PBEsol predicts that V6Sn2O (space group Fm-3m, no. 225) has a cell volume of 488.8 Å³ and a number of formula units Z of 4.
r2SCAN+rVV10 predicts that KBi2CuS4 (space group Cm, no. 8) has a volume of the conventional unit cell (16 atoms) of 392.3 Å³.
PBE gives NiCu2Al (space group Cmmm, no. 65) a unit cell volume (Z = 2) of 98.47 Å³.
r2SCAN predicts that Sr2Zn2GeSn (space group P-6m2, no. 187) has a cell volume (6 atoms) of 158.4 Å³ and a volume per atom of 26.41 Å³.
SevenNet-l3i5 (machine-learned potential) predicts that AlTaO4 (space group P-4m2, no. 115) has a unit-cell volume of 60.37 Å³, a number of formula units Z of 1 and a volume per atom of 10.06 Å³.
r2SCAN gives AgCuO2 (space group R-3m, no. 166) a unit cell volume (hexagonal axes) of 140.4 Å³ and a number of atoms in the cell of 12.
r2SCAN gives YAuAs (space group P63/mmc) a unit-cell volume (Z = 4) of 261.1 Å³.
r2SCAN+rVV10 predicts that Na2ZnIn2S5 (space group C2/m) has a volume of the conventional unit cell of 392.8 Å³ and a number of atoms in the cell of 20.
PET-OMat-S (machine-learned potential) predicts that PtPdSi2 (space group Fm-3m, no. 225) has a volume of the conventional unit cell of 229.7 Å³, a number of atoms in the cell of 16 and a volume per atom of 14.35 Å³.
LDA gives Cd2ZnHgTe4 (space group Pm) a unit cell volume of 253.2 Å³ and a number of atoms in the cell of 8.
AM05+SOC gives NbRu2Ti (space group Fm-3m, no. 225) a unit cell volume of 236.0 Å³ and a number of atoms in the cell of 16.
r2SCAN+D3(BJ) predicts that rocksalt LiCl (space group Fm-3m, no. 225) has a cell volume (Z = 4) of 127.5 Å³.
vdW-DF3-opt1 predicts that HgZnSe2 (space group P3m1) has a unit cell volume (8 atoms) of 206.4 Å³.
SevenNet-l3i5 (machine-learned potential) gives Co3Zn (space group R-3m, no. 166) a unit cell volume (hexagonal axes) of 140.6 Å³, a number of atoms in the cell of 12 and a volume per atom of 11.72 Å³.
r2SCAN gives CoRhZnGe (space group F-43m, no. 216) a cell volume of 203.2 Å³ and a number of atoms in the cell of 16.
PBEsol gives AgCuSi (space group P6_3/mmc, no. 194) a unit cell volume of 85.83 Å³, a number of atoms in the cell of 6 and a volume per atom of 14.31 Å³.
PET-OMat-S (machine-learned potential) predicts that BeCd4Se3Te2 (space group Imm2, no. 44) has a volume of the conventional unit cell (20 atoms) of 589.5 Å³ and a volume per atom of 29.47 Å³.
r2SCAN predicts that YCo4 (space group I4/mmm, no. 139) has a cell volume V (10 atoms) of 148.0 Å³.
PBEsol+D3(BJ) predicts that HgAlAsSe (space group R3m, no. 160) has a volume of the conventional unit cell (hexagonal axes) of 297.0 Å³ and a number of formula units Z of 3.
r2SCAN predicts that Sc3Hg4C (space group Immm) has a unit-cell volume of 317.1 Å³ and a number of formula units Z of 2.
r2SCAN+rVV10 predicts that CsIO3 (space group Pmn21) has a volume of the conventional unit cell (10 atoms) of 197.1 Å³ and a volume per atom of 19.71 Å³.
PET-OMAD-S (machine-learned potential) predicts that Hf3ZrIr4As4 (space group P-43m, no. 215) has a unit cell volume of 225.2 Å³, a number of atoms in the cell of 12 and a volume per atom of 18.77 Å³.
rev-vdW-DF2 gives Mo4SSeTe6 (space group P3m1, no. 156) a unit cell volume of 284.0 Å³, a number of formula units Z of 1 and a volume per atom of 23.67 Å³.
SevenNet-0 (machine-learned potential) predicts that Ba2IrO3 (space group Immm, no. 71) has a unit cell volume of 218.5 Å³ and a number of atoms in the cell of 12.
r2SCAN gives Ca5V3O12 (space group Pnma, no. 62) a cell volume V of 1123 Å³ and a number of formula units Z of 4.
PBEsol predicts that NaSr3Pd (space group I4mm, no. 107) has a unit cell volume (Z = 2) of 413.0 Å³ and a volume per atom of 41.30 Å³.
PBEsol gives Ag2PdF3Br (space group Amm2, no. 38) a unit cell volume of 241.1 Å³, a number of formula units Z of 2 and a volume per atom of 17.22 Å³.
PBEsol predicts that Ca2NiCoN2 (space group P4_2/mnm, no. 136) has a conventional cell volume of 171.2 Å³ and a number of atoms in the cell of 12.
CHGNet 0.3.0 (machine-learned potential) gives Ag8Li (space group P-3m1) a conventional cell volume (Z = 1) of 159.1 Å³ and a volume per atom of 17.68 Å³.
r2SCANh predicts that Mg15PdS16 (space group Im-3m) has a cell volume (64 atoms) of 1120 Å³.
PBEsol predicts that AgScO2 (space group P63/mmc) has a unit cell volume of 108.6 Å³ and a number of atoms in the cell of 8.
PBEsol predicts that La4IrRh3Au2 (space group Cm, no. 8) has a conventional cell volume (20 atoms) of 446.1 Å³ and a volume per atom of 22.31 Å³.